DFT results

Formula & Symmetry & Theory & Remark & net moment m per formula unit [μB] \\
\hline
EuCd$_{2}$P$_{2}$ & P$\bar{3}$m1, no. 164 & rVV10 & - & 6.98 \\
Ti$_{2}$B & I4/mcm, no. 140 & GGA-PBE & - & 0.00 \\
AuMn & Pm-3m & GGA-PBE & not the ground state & 4.05 \\
CrWCl$_{6}$ & P2/m, no. 10 & r2SCAN+U & - & 0.00 \\
LiCuVF$_{7}$ & C2/c, no. 15 & r2SCAN+U & the magnetic order is undecided & 1.0 \\
LaAl$_{4}$ & Imma, no. 74 & r²SCAN & - & 0.00 \\
Ti$_{6}$Bi$_{2}$N & P$\bar{3}$m1, no. 164 & r²SCAN & - & 0.00 \\
LuNi & Pm$\bar{3}$m, no. 221 & r²SCAN & - & 0.00 \\
Mn$_{3}$Sn & P6$_{3}$/mmc, no. 194 & DFT-LDA & other calculations of this phase find no net moment & 4.35 \\
GeV$_{2}$S$_{7}$ & P$\bar{3}$m1, no. 164 & r2SCAN+rVV10 & - & 0.00 \\
CsRb$_{2}$BN$_{2}$ & Cmcm, no. 63 & r2SCAN+rVV10 & - & 0.00 \\
MgTaCo2 & P4/mmm & r2SCAN+SOC & other calculations of this phase find no net moment & 1.32 \\